Simulation summary

Crystal, Symmetry, Theory, Free path beyond which half of the heat is carried at 300 K by the Boltzmann equation in r2SCAN+U [nm], Share of the heat-carrying phonons' scattering that is by four-phonon collisions at 300 K by the Boltzmann equation in r2SCAN+U [%], Rise in the lattice thermal conductivity in r2SCAN+U at 300 K with one isotope of each element [%]
Mn3V2O8, Cmce, r2SCAN+U, 37.1, 5.6, 0